Li2CdSiO4 in No. 31 | r²SCAN | linear pressure coefficient of Eg 24.9 meV/GPa | calculated derivative of the band gap with respect to ln V -2.08 eV | calculated dE_g^dir/d ln V -4.71 eV | B 83.4 GPa